Formula; Symmetry; Case; Method; Remark; Result; expt.
C5Ta4W; R-3m; -; DFT (r2SCAN); -; "distance to the convex hull 94 meV atom⁻¹; E_coh 8.28 eV per atom; density of states at the Fermi level 0.35 per eV per atom; bare Sommerfeld coefficient 8.3 mJ/(mol K²); mass density 14.67 g/cm3; SOC-corrected formation energy -0.477 eV per atom"; -
Y2TiIr4Ge3; P-4m2; -; DFT (r2SCAN); -; "distance to the convex hull 35 meV atom⁻¹; E_coh 6.22 eV per atom; density of states at the Fermi level 0.51 per eV per atom; bare Sommerfeld coefficient 12.0 mJ/(mol K²); mass density 11.28 g/cm3; SOC-corrected formation energy -0.900 eV per atom"; -
amorphous SiO2-MgO-Y2O3 (molar ratio 56.5:30.5:13); -; -; r²SCAN+rVV10; a learned potential made the glass; "phonon entropy at 300 K 1.91 k_B per atom; ZPE 87.8 meV atom⁻¹"; -
VNiAs; Pnma; -; PBEsol+DMFT; -; Sommerfeld coefficient 3.540 mJ/(mol K²); -
Au4KSn6; Fddd; -; DFT (r2SCAN); -; "distance to the convex hull 0.0 meV atom⁻¹; E_coh 3.31 eV per atom; density of states at the Fermi level 0.29 per eV per atom; bare Sommerfeld coefficient 7.4 mJ/(mol K²); mass density 9.41 g/cm3; SOC-corrected formation energy -0.222 eV per atom"; -
titanium monoboride (TiB); Pnma; +4.5% uniaxial strain along [100]; PBEsol+DMFT; -; Sommerfeld coefficient 2.676 mJ/(mol K²); unstrained TiB (Pnma): Sommerfeld coefficient = 2.96 mJ/(mol K²)
AgGa2InLa; I-4m2; -; DFT (r2SCAN); -; "distance to the convex hull 0.0 meV atom⁻¹; E_coh 3.53 eV per atom; density of states at the Fermi level 0.25 per eV per atom; bare Sommerfeld coefficient 2.95 mJ/(mol K²); mass density 7.60 g/cm3"; -
Ta3Al2; P4132; -; DFT (r2SCAN); -; "distance to the convex hull 8 meV atom⁻¹; E_coh 6.51 eV per atom; density of states at the Fermi level 0.60 per eV per atom; bare Sommerfeld coefficient 7.05 mJ/(mol K²); mass density 11.84 g/cm3; SOC-corrected formation energy -0.312 eV per atom"; -
anti-Th3P4-type Bi3Pr4; -; -; r²SCAN+rVV10; -; "isochoric heat capacity CV at T = 50 K 107.8 J/(mol K); isochoric heat capacity CV at T = 100 K 152.6 J/(mol K); isochoric heat capacity CV at T = 200 K 168.7 J/(mol K); isochoric heat capacity CV at T = 298 K 172.2 J/(mol K); isochoric heat capacity CV at T = 600 K 173.6 J/(mol K); isochoric heat capacity CV at T = 1000 K 174.3 J/(mol K)"; -
Ca5Mg4; C2/m; -; DFT (r2SCAN); -; "distance to the convex hull 47 meV atom⁻¹; E_coh 1.96 eV per atom; density of states at the Fermi level 0.88 per eV per atom; bare Sommerfeld coefficient 18.72 mJ/(mol K²); mass density 1.67 g/cm3"; -
GeScZn2; P4/mmm; -; DFT (r2SCAN); -; "distance to the convex hull 37 meV atom⁻¹; E_coh 3.15 eV per atom; density of states at the Fermi level 0.26 per eV per atom; bare Sommerfeld coefficient 2.44 mJ/(mol K²); mass density 6.32 g/cm3"; -
amorphous B0.45C0.05N0.4H0.1 (density 2.497 g/cm³); -; -; r²SCAN+rVV10; a learned potential made the glass; "phonon entropy at 300 K 0.729 k_B per atom; ZPE 162 meV atom⁻¹"; -